Crystal, Symmetry, Theory, Result
Ba2MnF6, I4/mmm, r²SCAN+U, energy above hull (E_hull) 23 meV atom⁻¹; ρ_calc 5.18 g/cm³
KCr3S3, P63/m, r²SCAN, energy above hull (E_hull) 9 meV atom⁻¹; E_coh 3.86 eV per atom; ρ_calc 3.33 g/cm³
Li5VCl8, Cmmm, r²SCAN+U, energy above hull (E_hull) 0.0 meV atom⁻¹; ρ_calc 2.29 g/cm³
CsTlF3 (cesium thallium fluoride), "Fm-3m, #225", r²SCAN, energy above hull (E_hull) 0.0 meV atom⁻¹; E_coh 3.52 eV per atom; ρ_calc 5.97 g/cm³; formation energy per atom including spin-orbit coupling -2.411 eV per atom
Li4V(BO3)2, "Pnnm, #58", r²SCAN+U, energy above hull (E_hull) 26 meV atom⁻¹; ρ_calc 2.77 g/cm³
C23H28NO3P, "P1, #1", r²SCAN+rVV10, energy above hull (E_hull) 180 meV atom⁻¹; E_coh 4.81 eV per atom; ρ_calc 1.31 g/cm³
RbLa(CO3)2, "C2/c, #15", r²SCAN, energy above hull (E_hull) 0.0 meV atom⁻¹; E_coh 6.01 eV per atom; ρ_calc 3.81 g/cm³
K2MoF6, P-3m1, r²SCAN+U, energy above hull (E_hull) 0.0 meV atom⁻¹; ρ_calc 3.53 g/cm³
Ba2CuIrO6 (barium copper iridium oxide), "I4/mmm, #139", r²SCAN, energy above hull (E_hull) 14 meV atom⁻¹; E_coh 5.01 eV per atom; ρ_calc 7.83 g/cm³; formation energy per atom including spin-orbit coupling -1.802 eV per atom
LiV3O6(TeO3)2, "P-1, #2", r²SCAN, energy above hull (E_hull) 0.0 meV atom⁻¹; E_coh 5.04 eV per atom; ρ_calc 4.39 g/cm³; formation energy per atom including spin-orbit coupling -2.020 eV per atom
K2Co3ScF12 (potassium cobalt scandium fluoride), "C2/m, #12", r²SCAN+U, energy above hull (E_hull) 53 meV atom⁻¹; ρ_calc 3.04 g/cm³
Tl3NbO4, Imm2, r²SCAN, energy above hull (E_hull) 0.0 meV atom⁻¹; E_coh 4.72 eV per atom; ρ_calc 7.46 g/cm³; formation energy per atom including spin-orbit coupling -1.660 eV per atom